First-principles data

1. Y-Rh-Ag-In compound Y₃Rh₂AgIn₃ (P-62m): r2SCAN meta-GGA ρ(300 K) 33 μΩ cm